First-principles data

We ran PBEsol on CoNi3Si8 [Pm-3m, No. 221] and found that its e-ph coupling constant is 0.164 and its mean free path of electrons at 300 K is 26.78 nm.

When CVZr [C2/m, No. 12] is calculated with r2SCAN, the e-ph coupling constant is 0.353 and the mean free path of electrons at 300 K is 4.631 nm.